First-principles data

crystal  space group  method  imaginary part of the interband dielectric function at 3 eV  imaginary part of the interband dielectric function at 5 eV
Y₄Mg₃Cu  #123  r2SCAN  9.9  5.9